* tetragonal La4YS4 in I4/m, No. 87: r2SCAN+rVV10 elastic constant (C16) 18.6 GPa
* ZnPdPt2O6 in Cmmm, (010) surface, ending in half a plane of ZnPd over 2 O, from the bulk band edges: DFT-HSE06 surface electron affinity 1.90 eV
* triclinic Fe6O7 in P1, No. 1: r2SCAN+U+rVV10 computed band gap 0.57 eV
* monoclinic Ca3Ir4In7 in C2/m, No. 12, Mössbauer signal from 193Ir nuclei: DFT-r2SCAN mean isomer shift against Ir metal 0.29 mm/s
* orthorhombic Na2BaSi4 in Ima2, No. 46, (010) face: DFT-r2SCAN surface energy 0.38 J/m2
* orthorhombic CaAuSi in Pnma, No. 62: DFT-r2SCAN colour CIELAB (L*) 70, colour CIELAB (a*) 1, colour CIELAB (b*) -8, colour CIELAB (C*) 8
* Mg2Ir5GeB2 in P4/mbm: DFT-r2SCAN density 14.19 g/cm³, energy above competing phases -77 meV/atom, cohesive energy 6.08 eV/atom, states at Fermi level 0.12 per eV per atom
* trigonal Ag2HfBr6 in P-31m, No. 162: vdW-DF2 shear modulus (Hill average) 4.68 GPa, Young's modulus (Hill average) 12.74 GPa, elastic constant C11 31.18 GPa, elastic constant C12 17.85 GPa, elastic constant C13 6.38 GPa, elastic constant C33 20.98 GPa
* orthorhombic Ba4BiOTe in Cmcm, No. 63: r2SCAN+rVV10 states at Fermi level with spin-orbit coupling 0.67 per eV per atom
* tetragonal Ti2CuSn in P4/mmm, No. 123: DFT-r2SCAN resistivity times mean free path along worst axis 56.0 ×10⁻¹⁶ Ω m²
* triclinic Ag2PbAuCl6 in P-1, No. 2: r2SCAN+rVV10 electron density of states mass 9.1 m_e, effective density of conduction states at 300 K 6.9e+20 per cm³, distance to the next conduction band of its spin 2.22 eV, hole mass 6.1 m_e, hole density of states mass 9.9 m_e, effective density of valence states at 300 K 7.8e+20 per cm³
* RbMnCl3·2H2O in P-1, (021) surface, ending in ClH over RbMnClH2O2: r2SCAN+U moment within spheres of topmost atoms (Mn) 4.21 μB
* WRe8C in Pmn21: DFT-r2SCAN mean linear thermal expansion at 300 K in the full quasi-harmonic approximation by r2SCAN 5.8 10⁻⁶/K, share of the positive part of the expansion at 300 K that modes with a negative Grüneisen parameter cancel, by r2SCAN 0.00 %
* tetragonal Al4C2SeS in I-4, No. 82, Se monovacancy: DD-RSH-CAM (remark: further charges may be stable) transition level above valence band (+2/+1) 1.52 eV, transition level below conduction band (+2/+1) 1.10 eV, transition level above valence band (+1/0) 1.74 eV, transition level below conduction band (+1/0) 0.88 eV
* LiRh3 in Imm2: DFT-r2SCAN elastic constant (C44) 76.9 GPa, elastic constant (C55) 97.4 GPa, elastic constant (C66) 62.4 GPa
* Fe5Sb4 in I4/m, (110) surface, 19.6 Å film: DFT-PBEsol net moment 0.94 μB/atom
* monoclinic CsCoRhCl6 in C2, No. 5: r2SCAN+U+rVV10 mean Bader charge (Cs) 0.90 e, mean Bader charge (Co) 1.27 e, mean Bader charge (Rh) 1.03 e, mean Bader charge (Cl) -0.53 e
* monoclinic Ca2MoWO8 in P2/c, No. 13, superlattice with a 2 + 2 repeat: DFT-r2SCAN mean distance from W to its 4 nearest neighbours 1.798 Å, mean distance from Mo to its 4 nearest neighbours 1.781 Å
* monoclinic Ga2CrO5 in P2/m, No. 10: r2SCAN+U+rVV10 (remark: the magnetic order is undecided) largest atomic moment 1.96 μB, magnetisation 0.28 T, size of the spin polarisation at Fermi level 100 %, lead of parallel spins over the best other order 0.0 meV per magnetic atom
* melt-quenched amorphous Al0.51Si0.37P0.12O1.805: r2SCAN+rVV10 (remark: a learned potential made the glass; this method failed its lab check; its conductivities tend to be low) Allen-Feldman thermal conductivity (100 K) 0.456 W/(m K), Allen-Feldman thermal conductivity (150 K) 0.655 W/(m K), Allen-Feldman thermal conductivity (200 K) 0.800 W/(m K), Allen-Feldman thermal conductivity (250 K) 0.905 W/(m K), Allen-Feldman thermal conductivity (400 K) 1.09 W/(m K), Allen-Feldman thermal conductivity (500 K) 1.16 W/(m K)
* cubic Sc6Cu16Al7 in Fm-3m, No. 225: DFT-r2SCAN net moment 0.04 μB/atom
* monoclinic Sr2MgTeO6 in C2/m, No. 12, antisite Mg on the Te sublattice, optimal growth conditions for forming the defect: r2SCAN with HSE06 band edges (remark: further charges may be stable) formation energy with Fermi level in mid gap 3.87 eV
* monoclinic Na2YBiTe2Se2 in P2/m, No. 10: r2SCAN+D3(BJ)-ATM computed band gap 1.99 eV
* CaCu2Ge in P63/mmc, (10-10) surface, 3.6 Å film: r2SCAN+SOC work function 3.28 eV